DFT results

Calculations on Y5Se6 (space group C2/m) with r²SCAN+rVV10 yield a resistivity times mean free path along worst axis of 24.0 ×10⁻¹⁶ Ω m².
With r²SCAN+D4, we obtain for Cd4O5H2 (space group P-3m1) (remark: without LO-TO splitting) a highest zone-center phonon of 3779 cm-1.
Calculations on C18H14F4N2O2 (space group P-1) with r²SCAN+rVV10 yield a formation energy of -0.31 eV/atom.
With r²SCAN+rVV10, we obtain for CsTl2ClF2 (space group P21/m) an energy above hull of 50 meV/atom, a cohesive energy of 3.42 eV/atom, a density of 6.08 g/cm³ and a formation energy with spin-orbit coupling of -1.938 eV/atom.
Calculations on a sheet of Nb2Mo2O11 (space group R-3m) (2 layers) with MS2 yield an electron effective mass of 0.56 m_e.
Calculations on Ta_{i} in indium gallium zinc oxide (space group R3m) with DD-RSH-CAM yield a transition level above valence band (+5/+3) of 3.55 eV and a transition level below conduction band (+5/+3) of 0.92 eV.
With PET-OMat-S (machine-learned potential), we obtain for WPtCaO6 (space group P312) a bulk modulus of 97 GPa.
Calculations on NiAg3Br8 (space group C2/m) with HSE06 yield a calculated least direct gap of 0.70 eV.
With r²SCAN with HSE06 band edges, we obtain for Cu_{Zn} in kesterite CZTSe (growth conditions most conducive to defect formation) a formation energy with Fermi level at valence band top (charge 0) of 0.58 eV and a formation energy with Fermi level at valence band top (charge -1) of 0.61 eV.
Calculations on sodalite-type Ga3Na4Ge3O12Cl (300 K) with r2SCAN yield a median free path (heat carriers) of 65 nm, a median speed (heat carriers) of 2.4 km/s and a median lifetime (heat carriers) of 21 ps.
With r2SCAN, we obtain for W3Ti (space group P4/mmm) a field gradient Vzz (Ti) of -0.07 ×10²¹ V/m², a field gradient's asymmetry (Ti) of 0.00, a quadrupole coupling size (Ti) of 0.416 MHz and a highest NQR line (Ti) of 0.089 MHz.
With rSCAN, we obtain for CoNbZrSi2 (space group I-4m2) (remark: doubtful: it includes the strain energy of another functional's geometry) a formation energy of -0.49 eV/atom.
Calculations on ordered Cd0.5Zn0.5GeAs2 (space group I-4) with r2SCAN yield a mean electronic permittivity of 14.58.
Calculations on L10 PtPd (space group P4/mmm) with r2SCAN yield a shear modulus of 61.9 GPa, a Young's modulus of 170 GPa, a Poisson ratio of 0.37, a density of 16.6 g/cm³, a hydrostatic bulk modulus of 222 GPa and a universal anisotropy index of 0.70.
With r²SCAN+rVV10, we obtain for BaP2 (space group P21/c) an energy above hull of 0.0 meV/atom, a cohesive energy of 4.12 eV/atom and a density of 4.14 g/cm³.
With r2SCAN, we obtain for ScP3O9 (space group Cc) a strongest Raman line of 1224 cm-1, a strongest Raman line percent of area of 12, a strongest Raman line efficiency of 28 ×10⁻⁹ per cm per sr, a total Raman efficiency of 230 ×10⁻⁹ per cm per sr and a mean electronic permittivity of 2.62.